Computed values

Ir₇Ni₂ (P3̄1m, trigonal) was studied in r²SCAN+rVV10, where its cell volume per atom equals 13 Å3/atom.

C15H12FN3O2 (P-1) was studied in r²SCAN+rVV10, where its nitrogen 2p occupation number per atom equals 3.8, its centroid of the occupied N 2p PDOS (E_VBM = 0) equals -4.21 eV, its fluorine 2p occupation number per atom equals 5.3 and its centroid of the occupied F 2p PDOS (E_VBM = 0) equals -5.94 eV.

Ag₃Cl₈In (C2/m, monoclinic) was studied in r²SCAN+rVV10, where its distance between the nearest silver and chlorine atoms equals 2.46 Å and its distance between the nearest indium and chlorine atoms equals 2.51 Å.

Within r²SCAN with HSE06 band edges, a substitutional N impurity at the O site (N(O)) in PZT 50/50 (P4mm, tetragonal) (site 4d at 0.26 0.26 0.35) is found to have a (+3/+2) thermodynamic transition level below the conduction band edge of 2.97 eV.

Within DFT-r2SCAN, a single silicon impurity atom in rock-salt scandium monoselenide (remark: it replaces Se) is found to have a solution enthalpy at the solid solubility limit of 0.04 eV and a solute-induced volume change of 2.9 Å³ per solute atom.

AgRu₃Y₄ (P4/mmm, tetragonal) was studied in DFT-r2SCAN, where its imaginary part of the dielectric constant due to interband transitions at 0.5 eV equals 72, its imaginary part of the dielectric constant due to interband transitions at 0.75 eV equals 41, its imaginary part of the dielectric constant due to interband transitions at 1 eV equals 29, its imaginary part of the dielectric constant due to interband transitions at 1.25 eV equals 25, its imaginary part of the dielectric constant due to interband transitions at 1.5 eV equals 21 and its imaginary part of the dielectric constant due to interband transitions at 2 eV equals 14.

AsFrHg (P6₃/mmc, hexagonal) was studied in r²SCAN+rVV10, where its solar absorptance of an opaque sample equals 68 %, its luminous transmittance of a 10 nm thick film equals 47 %, its bandwidth of hyperbolic dispersion equals 0.00 eV and its mean ε2 over 800–2500 nm (interband only, no Drude term) equals 7.1.

ReSc₂ (Pm, monoclinic) was studied in PET-OMat, harmonic, on a structure that the potential relaxed and DFT didn't, where its minimum optical mode frequency at Γ from a machine-learning force field (MLFF, imaginary modes negative) equals 11 cm^-1, its MLIP highest zone-center phonon frequency without the non-analytical correction equals 269 cm^-1, its lowest cell-doubling zone-boundary phonon frequency (MLIP, imaginary modes shown as negative) equals -25 cm^-1, its most negative phonon frequency (MLIP, 0 if no imaginary modes) equals -25 cm^-1 and its highest phonon wavenumber calculated with a machine-learning force field equals 269 cm^-1.